compound, symmetry, theory, remark, unit cell volume (Z = 2) [Å³]
CrAu4, I4/m, HISS, not the ground state, 173.6